Calculated properties

With r2SCAN+U, we obtain for NaVO2 (R-3m) a shear modulus G of 83 GPa and a modulus of elasticity in tension of 205 GPa.
Calculations on Th2Ni17-type Gd2Ni17 with r2SCAN yield a calculated band gap of 0.00 eV.
Calculations on RbTi5Se8 (C2/m) with r2SCAN yield a Ti 3d partial density of states at the Fermi level per eV per Ti atom of 0.99 and a Se 4p partial density of states at the Fermi level per eV per Se atom of 0.064.
Calculations on C26H16N8O2 (P-1) with r2SCAN+rVV10 yield a hole effective mass at 18° from the normal to the ac plane of 25 m0 and a hole effective mass mh* at 13° to the [10−1] axis of 38 m0.